PbLa4Se3 (I4/mmm) was studied in r²SCAN+rVV10, where its unit-cell volume (16 atoms) equals 483.7 Å³.
PuSe (Pm-3m) was studied in BLYP, where its unit-cell volume equals 50.63 Å³, its number of atoms in the cell equals 2 and its volume per atom equals 25.32 Å³.
tetragonal Cs2SnZnBr6 (I4/m) was studied in GGA-PBE, where its unit-cell volume equals 710.8 Å³ and its number of atoms in the cell equals 20.
chalcopyrite LiInTe2 (I-42d) was studied in GGA-PBE, where its unit-cell volume equals 545.4 Å³, its number of formula units Z equals 4 and its volume per atom equals 34.09 Å³.
Within r²SCAN, YTl2 (Cmmm) is found to have a unit-cell volume (12 atoms) of 320.4 Å³ and a volume per atom of 26.70 Å³.
Within PET-MAD-S 1.6+D3(BJ) (machine-learned potential), monoclinic hafnium trisulfide (HfS3) (P21/m) is found to have a unit-cell volume (Z = 2) of 162.6 Å³.
Within MACE-MPA-0 (machine-learned potential), monoclinic Cu4TiSiSe2Te4 (Cm) is found to have a unit-cell volume (24 atoms) of 590.0 Å³.
Pd6AuCu2Sn3 (Pmmm) was studied in HSE, where its unit-cell volume equals 190.7 Å³ and its number of formula units Z equals 1.
Within PET-MAD-S 1.6 (machine-learned potential), triclinic Ag6BiSbS4Se4 (P1) is found to have a unit-cell volume (16 atoms) of 410.3 Å³.
hexagonal VAlB4 (P6/mmm) was studied in r²SCAN, where its unit-cell volume (Z = 1) equals 48.90 Å³.
orthorhombic Sn2Si (Imm2) was studied in r²SCAN, where its unit-cell volume equals 355.9 Å³, its number of atoms in the cell equals 12 and its volume per atom equals 29.66 Å³.
wurtzite SiGe (P63mc) was studied in GFN1-xTB (tight binding), where its unit-cell volume equals 92.62 Å³ and its number of atoms in the cell equals 4.